Cl12 Tl6 W1 in R$\bar{3}$ by r2SCAN+rVV10 → energy above the hull (EAH) 75 meV atom⁻¹, cohesive energy (E$_{coh}$) 3.12 eV atom⁻¹, density 5.39 g/cm3, ΔH$_{f}$ (incl. SOC) -1.054 eV atom⁻¹
(NH4)2CuF4·2H2O in C2/c by r2SCAN+rVV10 → energy above the hull (EAH) 3 meV atom⁻¹, cohesive energy (E$_{coh}$) 3.56 eV atom⁻¹, density 2.19 g/cm3
In1 P3 Rb6 in P1 by r2SCAN+rVV10 → energy above the hull (EAH) 0.0 meV atom⁻¹, cohesive energy (E$_{coh}$) 2.28 eV atom⁻¹, density 3.34 g/cm3
Fe2 I6 Li1 in C2/c by r2SCAN+U+rVV10 → energy above the hull (EAH) 81 meV atom⁻¹, density 4.24 g/cm3, ΔH$_{f}$ (incl. SOC) -0.497 eV atom⁻¹
Cs1 F6 Ge1 V1 in P1 by r2SCAN+U → energy above the hull (EAH) 103 meV atom⁻¹, density 3.64 g/cm3
Br5 Ni1 Rb2 in I4mm by r2SCAN+U+rVV10 → energy above the hull (EAH) 90 meV atom⁻¹, density 3.96 g/cm3
TlPa2S5 in I4/mcm by r2SCAN+rVV10 → energy above the hull (EAH) 0.0 meV atom⁻¹, cohesive energy (E$_{coh}$) 5.55 eV atom⁻¹, density 7.15 g/cm3, ΔH$_{f}$ (incl. SOC) -1.605 eV atom⁻¹
Gd1 K1 S4 Si1 in P2$_{1}$ by r2SCAN+rVV10 → energy above the hull (EAH) 0.0 meV atom⁻¹, cohesive energy (E$_{coh}$) 4.84 eV atom⁻¹, density 3.43 g/cm3